{"compound": "cubic Ag2O", "space_group": "Pn-3m", "method": "r2SCAN meta-GGA", "net magnetization [μ_B/atom]": 0.00}
{"compound": "AlIn2As3", "space_group": "P3m1, #156", "method": "r2SCAN meta-GGA", "theoretical band gap [eV]": 0.69}
{"compound": "AlZnCo", "space_group": "Fdd2, #43", "method": "r2SCAN meta-GGA", "V/N [Å3/atom]": 12.4}
{"compound": "cesium tin fluoride (CsSnF3)", "space_group": "Cmcm, #63", "method": "r2SCAN+rVV10", "bulk modulus K [GPa]": 22}
{"compound": "zinc indium selenide (ZnIn2Se4)", "space_group": "I-4, #82", "method": "PET-OMAD-S (machine-learned potential)", "elastic tensor component C44 [GPa]": 24.58, "ν_H": 0.270, "longitudinal wave speed c_L in a polycrystal [km s⁻¹]": 3.221, "transverse sound velocity v_t of the polycrystalline aggregate [km s⁻¹]": 1.807, "elastic Debye temperature θ_D [K]": 201.0}
{"compound": "Ta3N4", "space_group": "I-43d", "method": "r2SCAN meta-GGA", "crystal density [g/cc]": 14.45, "signed distance to the hull of all other phases (positive above) [meV per atom]": 484, "E_coh per atom [eV/atom]": 6.97, "DOS at E_F [per eV per atom]": 0.78}
{"compound": "ZnLi2F4", "space_group": "C2/m, #12", "method": "r2SCAN+rVV10", "lowest zone-center optical phonon frequency [cm^-1]": 60, "maximum zone-center phonon frequency with LO-TO splitting [cm^-1]": 673, "total hyperbolic bandwidth [cm^-1]": 392, "wavenumber of the lowest infrared-active vibration [cm^-1]": 149}
{"compound": "B7PO12", "space_group": "P1, #1", "method": "DFT (PBE)", "V/N [Å3/atom]": 29.4}
{"compound": "BiHF6", "space_group": "P-1, #2", "method": "r2SCAN+rVV10", "highest ²⁰⁹Bi NQR frequency [MHz]": 95.8}
{"compound": "ordered MoGe0.5Si1.5", "space_group": "P4mm, #99", "method": "PET-MAD-S 1.6 (machine-learned potential)", "formation energy per atom [eV/atom]": -0.36}
{"compound": "GaLuF6", "space_group": "R-3, #148", "method": "r2SCAN meta-GGA", "crystal density [g/cc]": 5.14, "signed distance to the hull of all other phases (positive above) [meV per atom]": 27, "E_coh per atom [eV/atom]": 5.18}
{"compound": "Mg3N", "space_group": "P6322", "method": "DFT (PBEsol)", "formation energy per atom [eV/atom]": -0.28}
{"compound": "Rh3AlBe2", "space_group": "P-3m1, #164", "method": "DFT (PBEsol)", "average DOS within approximately ±0.4 eV of the Fermi level [states/eV per atom]": 0.391, "shear modulus (VRH average) [GPa]": 116.1, "VRH-averaged elastic modulus E [GPa]": 296.3, "maximum zone-centre vibrational frequency of the computational cell [cm^-1]": 410.2, "mixing energy relative to BeRh and AlRh in the Pm-3m structure [meV per atom]": -3.620, "ν_H": 0.276}
{"compound": "barium selenite (BaSeO3)", "space_group": "P21/m, #11", "method": "HSE06 hybrid DFT", "theoretical band gap [eV]": 5.24}
{"compound": "ordered Sc0.5In0.5N", "space_group": "R3m, #160", "system": "uniaxial strain ∥ [11-20]: +0.75%", "method": "PET-OMat-S (machine-learned potential)", "V/N [Å3/atom]": 15.4}
{"compound": "AgGa", "space_group": "P-6m2", "method": "DFT (PBEsol)", "(ρλ)_c [10⁻¹⁶ Ω m²]": 10.22}
{"compound": "MnLiF4", "space_group": "I41md, #109", "method": "r2SCAN meta-GGA", "crystal density [g/cc]": 3.44, "E_coh per atom [eV/atom]": 4.36}
{"compound": "Sn in Al35Ga10In3N48 at −2% strain", "method": "HSE (32% exact exchange)", "E − E(unstrained binaries) [meV per cation]": 83}
{"compound": "AlBe2LiS4", "space_group": "I-42m, #121", "method": "GW (G₀W₀@r2SCAN)", "theoretical band gap [eV]": 5.13}
{"compound": "CrCo3Li4O8", "space_group": "P-3m1, #164", "method": "r2SCAN+U", "net magnetization [μ_B/atom]": 0.00}
{"compound": "titanium difluoride (TiF2)", "space_group": "Fm-3m, #225", "method": "DFT (PBEsol)", "frequency of the lowest Γ-point optical mode (negative values denote imaginary frequencies) [cm^-1]": 310.6}
{"compound": "PdLiF2", "space_group": "R-3m, #166", "method": "r2SCAN meta-GGA", "V/N [Å3/atom]": 10.6}
{"compound": "NaCl-type barium sulfide", "lab value": "bulk modulus 55.1 GPa (powder, isothermal, pressure derivative assumed 5.5, static compression)", "method": "DFT (PBE)", "bulk modulus K [GPa]": 42}
{"compound": "ordered Sn0.5Si0.5O2", "space_group": "Cmmm, #65", "method": "DFT (PBEsol)", "theoretical band gap [eV]": 2.07}